DFT results

formula, space group, method, remark, result
Ag3O, "P-31m, trigonal", r2SCAN with spin–orbit coupling, "The undoped crystal's own electrons and holes change the coefficient by 10 μV/K or more up to 10²¹ per cm³ at 300 K, up to 10²¹ at 600 K and up to 10²¹ at 900 K, and the second set's often at heavier doping and lower temperature too. Those values, of which some even have their sign reversed, hang on the overlap, and on giving electrons and holes the same relaxation time. r2SCAN can close a real gap. HSE06 gives these bands no gap", undoped electrical conductivity over relaxation time at 300 K 64 ×10¹⁸ per Ω m s; undoped electrical conductivity over relaxation time at 600 K 67 ×10¹⁸ per Ω m s; undoped electrical conductivity over relaxation time at 900 K 72 ×10¹⁸ per Ω m s
Y2MgGe2, "P4/mbm, tetragonal", r2SCAN with spin–orbit coupling, "The undoped crystal's own electrons and holes change the coefficient by 10 μV/K or more up to 10²¹ per cm³ at 300 K, up to 10²¹ at 600 K and up to 10²¹ at 900 K, and the second set's often at heavier doping and lower temperature too. Those values hang on the overlap, and on giving electrons and holes the same relaxation time. r2SCAN can close a real gap. HSE06 gives these bands no gap", undoped electrical conductivity over relaxation time at 300 K 140 ×10¹⁸ per Ω m s; undoped electrical conductivity over relaxation time at 600 K 140 ×10¹⁸ per Ω m s; undoped electrical conductivity over relaxation time at 900 K 140 ×10¹⁸ per Ω m s
ZnSnSbAs, R3m, r2SCAN with spin–orbit coupling, "The undoped crystal's own electrons and holes change the coefficient by 10 μV/K or more up to 10¹⁹ per cm³ at 300 K, up to 10²⁰ at 600 K and up to 10²⁰ at 900 K, and the second set's often at heavier doping and lower temperature too. Those values, of which some even have their sign reversed, hang on the overlap, and on giving electrons and holes the same relaxation time. r2SCAN can close a real gap. HSE06 gives these bands a gap of 0.24 eV", undoped conductivity σ along lattice vector a divided by scattering time τ at 300 K 1.5 ×10¹⁸ per Ω m s; undoped conductivity σ along lattice vector a divided by scattering time τ at 600 K 3.7 ×10¹⁸ per Ω m s; undoped conductivity σ along lattice vector a divided by scattering time τ at 900 K 7.1 ×10¹⁸ per Ω m s; σ_cc/τ at zero doping and T = 300 K 0.95 ×10¹⁸ per Ω m s; σ_cc/τ at zero doping and T = 600 K 3.0 ×10¹⁸ per Ω m s; σ_cc/τ at zero doping and T = 900 K 6.1 ×10¹⁸ per Ω m s
cubic CdSe, "F-43m, cubic", r2SCAN with spin–orbit coupling, "The undoped crystal's own electrons and holes change the coefficient by 10 μV/K or more up to 10¹⁸ per cm³ at 900 K, and the second set's often at heavier doping and lower temperature too. Those values hang on the gap, and on giving electrons and holes the same relaxation time. r2SCAN usually makes a gap too narrow. HSE06 gives these bands a gap of 1.39 eV", undoped electrical conductivity over relaxation time at 600 K 0.00039 ×10¹⁸ per Ω m s; undoped electrical conductivity over relaxation time at 900 K 0.016 ×10¹⁸ per Ω m s
ordered GeSe0.75S0.25, "P-1, triclinic", r2SCAN with spin–orbit coupling, "The undoped crystal's own electrons and holes change the coefficient by 10 μV/K or more up to 10¹⁸ per cm³ at 900 K, and the second set's often at heavier doping and lower temperature too. Those values hang on the gap, and on giving electrons and holes the same relaxation time. r2SCAN usually makes a gap too narrow. HSE06 gives these bands a gap of 1.43 eV", "largest principal value of the undoped σ/τ tensor at 600 K 0.00037 ×10¹⁸ per Ω m s; largest principal value of the undoped σ/τ tensor at 900 K 0.025 ×10¹⁸ per Ω m s; σ/τ (no doping, second principal direction, T = 600 K) 0.00012 ×10¹⁸ per Ω m s; σ/τ (no doping, second principal direction, T = 900 K) 0.010 ×10¹⁸ per Ω m s; undoped σ/τ along the least conducting axis at 600 K 8.8e-05 ×10¹⁸ per Ω m s; undoped σ/τ along the least conducting axis at 900 K 0.0081 ×10¹⁸ per Ω m s"
wurtzite-stannite Cu2ZnGeS4, Pmn21, r2SCAN with spin–orbit coupling, "The undoped crystal's own electrons and holes change the coefficient by 10 μV/K or more up to 10¹⁸ per cm³ at 900 K, and the second set's often at heavier doping and lower temperature too. Those values hang on the gap, and on giving electrons and holes the same relaxation time. r2SCAN usually makes a gap too narrow. HSE06 gives these bands a gap of 1.77 eV", undoped electrical conductivity over relaxation time at 600 K 0.00062 ×10¹⁸ per Ω m s; undoped electrical conductivity over relaxation time at 900 K 0.021 ×10¹⁸ per Ω m s
Al2GeS, I-42d, HSE06 with spin–orbit coupling, -, undoped conductivity σ along lattice vector a divided by scattering time τ at 900 K 0.00023 ×10¹⁸ per Ω m s; σ_cc/τ at zero doping and T = 900 K 0.00026 ×10¹⁸ per Ω m s
ordered Sn0.8Ge0.2Se, "I4, tetragonal", HSE06 with spin–orbit coupling, -, undoped conductivity σ along lattice vector a divided by scattering time τ at 300 K 0.0077 ×10¹⁸ per Ω m s; undoped conductivity σ along lattice vector a divided by scattering time τ at 600 K 0.51 ×10¹⁸ per Ω m s; undoped conductivity σ along lattice vector a divided by scattering time τ at 900 K 2.7 ×10¹⁸ per Ω m s; σ_cc/τ at zero doping and T = 300 K 0.0057 ×10¹⁸ per Ω m s; σ_cc/τ at zero doping and T = 600 K 0.36 ×10¹⁸ per Ω m s; σ_cc/τ at zero doping and T = 900 K 1.9 ×10¹⁸ per Ω m s
NbNiAs, "Pnma, orthorhombic", HSE06 with spin–orbit coupling, -, σ_cc/τ at zero doping and T = 300 K 90 ×10¹⁸ per Ω m s; σ_cc/τ at zero doping and T = 600 K 100 ×10¹⁸ per Ω m s; σ_cc/τ at zero doping and T = 900 K 120 ×10¹⁸ per Ω m s
ordered CdSe0.5S0.5, "P3m1, trigonal", HSE06 with spin–orbit coupling, -, undoped electrical conductivity over relaxation time at 900 K 0.00018 ×10¹⁸ per Ω m s
Ag2HgSnTeSe3, "Cm, monoclinic", r2SCAN with spin–orbit coupling, "The undoped crystal's own electrons and holes change the coefficient by 10 μV/K or more up to 10¹⁹ per cm³ at 300 K, up to 10²⁰ at 600 K and up to 10²⁰ at 900 K, and the second set's often at heavier doping and lower temperature too. Those values, of which some even have their sign reversed, hang on the gap, and on giving electrons and holes the same relaxation time. r2SCAN can close a real gap. HSE06 gives these bands a gap of 0.23 eV", undoped σ/τ along the least conducting axis at 300 K 0.44 ×10¹⁸ per Ω m s; undoped σ/τ along the least conducting axis at 600 K 1.4 ×10¹⁸ per Ω m s; undoped σ/τ along the least conducting axis at 900 K 2.7 ×10¹⁸ per Ω m s
Si2Se, "Cmcm, orthorhombic", HSE06 with spin–orbit coupling, -, undoped electrical conductivity over relaxation time at 300 K 0.00016 ×10¹⁸ per Ω m s; undoped electrical conductivity over relaxation time at 600 K 0.050 ×10¹⁸ per Ω m s; undoped electrical conductivity over relaxation time at 900 K 0.41 ×10¹⁸ per Ω m s
Cu2ZnGeSe2S2, Pmn21, r2SCAN with spin–orbit coupling, "The undoped crystal's own electrons and holes change the coefficient by 10 μV/K or more up to 10¹⁸ per cm³ at 600 K and up to 10¹⁹ at 900 K, and the second set's often at heavier doping and lower temperature too. Those values, of which some even have their sign reversed, hang on the gap, and on giving electrons and holes the same relaxation time. r2SCAN usually makes a gap too narrow. HSE06 gives these bands a gap of 1.45 eV", undoped conductivity σ along lattice vector a divided by scattering time τ at 600 K 0.011 ×10¹⁸ per Ω m s; undoped conductivity σ along lattice vector a divided by scattering time τ at 900 K 0.15 ×10¹⁸ per Ω m s; intrinsic electrical conductivity in the b direction divided by the relaxation time at 600 K 0.0064 ×10¹⁸ per Ω m s; intrinsic electrical conductivity in the b direction divided by the relaxation time at 900 K 0.082 ×10¹⁸ per Ω m s; σ_cc/τ at zero doping and T = 600 K 0.0080 ×10¹⁸ per Ω m s; σ_cc/τ at zero doping and T = 900 K 0.10 ×10¹⁸ per Ω m s
Cd2OS, "Cmc21, orthorhombic", HSE06 with spin–orbit coupling, -, undoped electrical conductivity over relaxation time at 600 K 0.00025 ×10¹⁸ per Ω m s; undoped electrical conductivity over relaxation time at 900 K 0.014 ×10¹⁸ per Ω m s
Ba2ZnN2, "I4/mmm, tetragonal", HSE06 with spin–orbit coupling, -, undoped conductivity σ along lattice vector a divided by scattering time τ at 600 K 5.4e-05 ×10¹⁸ per Ω m s; undoped conductivity σ along lattice vector a divided by scattering time τ at 900 K 0.0059 ×10¹⁸ per Ω m s; σ_cc/τ at zero doping and T = 600 K 7.5e-05 ×10¹⁸ per Ω m s; σ_cc/τ at zero doping and T = 900 K 0.0083 ×10¹⁸ per Ω m s
YPS, "Pnma, orthorhombic", HSE06 with spin–orbit coupling, -, undoped electrical conductivity over relaxation time at 600 K 0.0028 ×10¹⁸ per Ω m s; undoped electrical conductivity over relaxation time at 900 K 0.084 ×10¹⁸ per Ω m s
PtGe2Te2Se2, "C2/m, monoclinic", HSE06 with spin–orbit coupling, -, undoped σ/τ along the least conducting axis at 300 K 0.00063 ×10¹⁸ per Ω m s; undoped σ/τ along the least conducting axis at 600 K 0.095 ×10¹⁸ per Ω m s; undoped σ/τ along the least conducting axis at 900 K 0.73 ×10¹⁸ per Ω m s
TeSe3O, P1, HSE06 with spin–orbit coupling, -, "largest principal value of the undoped σ/τ tensor at 900 K 8.1e-05 ×10¹⁸ per Ω m s; σ/τ (no doping, second principal direction, T = 900 K) 4e-05 ×10¹⁸ per Ω m s; undoped σ/τ along the least conducting axis at 900 K 2.4e-05 ×10¹⁸ per Ω m s"
SnSe3, "P21/m, monoclinic", HSE06 with spin–orbit coupling, -, undoped electrical conductivity over relaxation time at 300 K 40 ×10¹⁸ per Ω m s; undoped electrical conductivity over relaxation time at 600 K 44 ×10¹⁸ per Ω m s; undoped electrical conductivity over relaxation time at 900 K 51 ×10¹⁸ per Ω m s
SrAg2SnSe4, "I222, orthorhombic", HSE06 with spin–orbit coupling, -, undoped conductivity σ along lattice vector a divided by scattering time τ at 300 K 6.7e-06 ×10¹⁸ per Ω m s; undoped conductivity σ along lattice vector a divided by scattering time τ at 600 K 0.0080 ×10¹⁸ per Ω m s; undoped conductivity σ along lattice vector a divided by scattering time τ at 900 K 0.11 ×10¹⁸ per Ω m s; intrinsic electrical conductivity in the b direction divided by the relaxation time at 300 K 5.3e-06 ×10¹⁸ per Ω m s; intrinsic electrical conductivity in the b direction divided by the relaxation time at 600 K 0.0062 ×10¹⁸ per Ω m s; intrinsic electrical conductivity in the b direction divided by the relaxation time at 900 K 0.083 ×10¹⁸ per Ω m s
LiP5, "Pna21, orthorhombic", r2SCAN with spin–orbit coupling, -, undoped electrical conductivity over relaxation time at 900 K 0.0012 ×10¹⁸ per Ω m s
chalcopyrite-ordered In0.5Ga0.5As, -, HSE06 with spin–orbit coupling, -, undoped electrical conductivity over relaxation time at 600 K 0.0012 ×10¹⁸ per Ω m s; undoped electrical conductivity over relaxation time at 900 K 0.031 ×10¹⁸ per Ω m s
LaAg3Se3, R-3, r2SCAN with spin–orbit coupling, -, undoped electrical conductivity over relaxation time at 900 K 0.0016 ×10¹⁸ per Ω m s
SiP2Se6, R3, r2SCAN with spin–orbit coupling, "The undoped crystal's own electrons and holes change the coefficient by 10 μV/K or more up to 10¹⁸ per cm³ at 900 K, and the second set's often at heavier doping and lower temperature too. Those values hang on the gap, and on giving electrons and holes the same relaxation time. r2SCAN usually makes a gap too narrow. HSE06 gives these bands a gap of 1.72 eV", undoped conductivity σ along lattice vector a divided by scattering time τ at 900 K 0.0046 ×10¹⁸ per Ω m s; σ_cc/τ at zero doping and T = 900 K 0.0028 ×10¹⁸ per Ω m s